crystal & method & remark & W_sep [J/m^2] & work of adhesion (limited to the metal's work of cohesion) [J/m^2] & contact angle (CA) [degrees] \\
\hline
Cd(0001) on CaF2(111) (fluorite structure) & r2SCAN+rVV10 & this method failed a lab check: a work of adhesion's change between two substrates & 0.34 & 0.34 & 105 \\